At the MACE-MPA-0 (machine-learned potential) level, ordered CuAl0.5Ga0.5O2 in P312 shows a cell volume V of 260.9 Å³, a number of atoms in the cell of 24 and a volume per atom of 10.87 Å³.
At the r²SCAN+rVV10 level, arsenolite (As4O6) in Fd-3m shows a cell volume V (Z = 8) of 1304 Å³.
At the r2SCAN meta-GGA level, intermetallic Ti2W3Cu in C2 shows a cell volume V (Z = 2) of 185.6 Å³ and a volume per atom of 15.46 Å³.
At the r2SCAN meta-GGA level, sodium aluminum germanide (Na4Al3Ge) in Pmm2 shows a cell volume V (Z = 1) of 182.3 Å³ and a volume per atom of 22.79 Å³.
At the PET-OMAD-S (machine-learned potential) level, InAlPSb in P-4m2 shows a cell volume V of 215.4 Å³ and a number of formula units Z of 2.
According to SevenNet-0 (machine-learned potential), NbMoCN in C2 has a cell volume V (Z = 4) of 175.6 Å³.
At the DFT (PBEsol) level, NASICON-type RbSn2P3O12 shows a cell volume V (hexagonal axes, 108 atoms) of 1459 Å³.
At the PET-OMat-S (machine-learned potential) level, intermetallic ScHfZnGa in P4mm shows a cell volume V (Z = 1) of 73.92 Å³.